Sr3IrGa in #59 / r2SCAN meta-GGA / width of hyperbolic range 0.00 eV / mean interband ε2 from 800 to 2500 nm 23
NaTbO2 in #141, p-type carriers / r2SCAN + SOC / highest power factor over relaxation time (300 K) 58 ×10¹⁰ W/(m K² s) / highest power factor over relaxation time (600 K) 84 ×10¹⁰ W/(m K² s) / highest power factor over relaxation time (900 K) 88 ×10¹⁰ W/(m K² s)